{"compound": "monoclinic Ni6Mg4Ge2AsO16", "space_group": "C2/m", "method": "r²SCAN+DMFT at 600 K with no U on the anions", "weight of the conductivity under 0.5 eV by DMFT, as a share of the bands' [%]": 32, "daylight transmittance of a metal's 10 nm film by DMFT [%]": 95, "solar absorptance of a flat surface by DMFT [%]": 86, "absorption coefficient at 5000 nm by DMFT [per μm]": 17.7, "reflectance at 5000 nm by DMFT [%]": 86, "paramagnet's gap in DMFT's optics [eV]": 0.0}